DFT results

With r²SCAN shifted to the HSE06 gap, we obtain for Bi2SiO5 in C2/c a static refractive index n(0) of 2.11, an optical permittivity ε_opt of 4.46, a refractive index at a wavelength of 589 nm of 2.18, a birefringence Δn at long wavelengths of 0.047, a birefringence at a wavelength of 589 nm of 0.050 and a constringence of 24.
Calculations on CaAlSi in P63/mmc, No. 194 with r²SCAN yield a closest Al–Si contact distance of 2.46 Å, a closest Ca–Al contact distance of 3.08 Å and a closest Ca–Si contact distance of 3.15 Å.
With r²SCAN+rVV10, we obtain for Dy4Ni2Hg5 in P2/m an E_f of -0.5 eV per atom.
With r²SCAN, we obtain for Ac6PuO12 in R-3, No. 148 an absolute local spin moment on Pu including SOC of 1.93 Bohr magnetons and a total spin moment M_spin with spin–orbit coupling (SOC) of 1.87 μB per formula unit.
With LDA, we obtain for ZrWSe4 in P2/m a volume per atom of 21 Å³/atom.
With r²SCAN+rVV10, we obtain for C8H10O8P2U in P21/c, No. 14 (at 300 K) a cubic anharmonic force as a percentage of the harmonic force at classical thermal displacements of 14, a 4ph percentage of the scattering rate of heat-carrying modes of 31 and a percentage contribution of tunneling to thermal conductivity of 53.
Calculations on Co3Ni in C2/m, No. 12 with r²SCAN yield a net spin moment of 1.6 μB/atom.
Calculations on LuIrZn4 in F-43m, No. 216 with r²SCAN yield an energy above the convex hull of 0.0 meV atom⁻¹, an atomization energy per atom of 3.40 eV per atom, a mass density of 11.77 g/cm³ and a formation energy per atom including spin-orbit coupling of -0.508 eV per atom.
Calculations on AlZr4N3 in P63/mmc, No. 194 with r²SCAN yield a shear modulus of 123 GPa and an elastic modulus of 304 GPa.
With r²SCAN0, we obtain for RbInS2 in C2/c, No. 15 a computed smallest direct band-gap energy Eg,dir of 4.27 eV.
With r²SCAN, we obtain for CsTcF8 in P4/nmm an E_f of -2.2 eV per atom.
Calculations on a neutral Ti vacancy in TiGeO4 in Cmmm (Ti-rich) with r²SCAN yield a formation enthalpy of 14.7 eV.